Computed values

HSE06 gives a B-site vacancy in bismuth orthoborate (No. 14) a transition level ε(2+/+) measured from the VBM of 0.71 eV, a transition level ε(2+/+) measured down from the CBM of 3.72 eV, a transition level ε(+/-) measured from the VBM of 1.37 eV, a transition level ε(+/-) measured down from the CBM of 3.06 eV, a transition level ε(-/3-) measured from the VBM of 1.52 eV and a transition level ε(-/3-) measured down from the CBM of 2.91 eV.